* thallium neodymium sulfide TlNdS₂ in R-3m, substitutional Co on the Nd site: r2SCAN+rVV10 with HSE06 band edges (remark: further charges may be stable) zero-phonon line for electron capture in charge state -1 1.18 eV, relaxation energy E_rel (electron capture, initial charge -1) 0.84 eV, mean phonon energy Eph for capture of an electron by the -1 charge state 10 meV, lower bound on the Huang–Rhys factor S for electron capture in charge state -1 80.4, classical barrier for electron capture by multiphonon emission at a center of charge -1 0.04 eV